DFT results

Formula & Space group & Method & Result \\
\hline
CoAl6Ge2 & P-62m & GGA-PBEsol & cell volume V 141.3 Å³; number of atoms in the cell 9; volume per atom 15.70 Å³ \\
MgSb6 & P-31m & r²SCAN+rVV10 & unit-cell volume (7 atoms) 244.0 Å³; volume per atom 34.85 Å³ \\
BeZn$_{2}$Ge$_{3}$As$_{6}$ & C2 & SevenNet-0 (machine-learned potential) & conventional cell volume (24 atoms) 537.0 Å³ \\
Nb$_{2}$SiP & P4mm & r²SCAN-L & conventional cell volume 63.86 Å³; number of atoms in the cell 4 \\
xenotime-type ScPO$_{4}$ & - & HSE06+D3 & unit-cell volume 246.2 Å³; number of formula units Z 4; volume per atom 10.26 Å³ \\
MgZn2S3 & I-4m2 & SevenNet-l3i5 (machine-learned potential) & unit cell volume 253.9 Å³; number of formula units Z 2 \\
In$_{4}$BP$_{5}$ & Cm & r²SCAN & unit cell volume (20 atoms) 447.5 Å³; volume per atom 22.38 Å³ \\
Sc2Mn3Ir & C2/m & r²SCAN & cell volume V 195.5 Å³; number of atoms in the cell 12 \\
ferroelectric LiTaO$_{3}$ & R3c & MACE-MPA-0 (machine-learned potential) & volume of the conventional unit cell (hexagonal axes) 326.0 Å³; number of atoms in the cell 30 \\
thallium calcium oxide (Tl$_{2}$CaO$_{4}$) & Cmcm & r²SCAN & cell volume V (28 atoms) 388.1 Å³; volume per atom 13.86 Å³ \\
Al-Nb-W compound AlNb$_{2}$W$_{5}$ & Pm & MACE-MPA-0 (machine-learned potential) & volume of the unit cell (8 atoms) 130.4 Å³ \\
Co$_2$NaB$_2$ & I4/mmm & r²SCAN & volume of the unit cell (Z = 2) 126.7 Å³; volume per atom 12.67 Å³ \\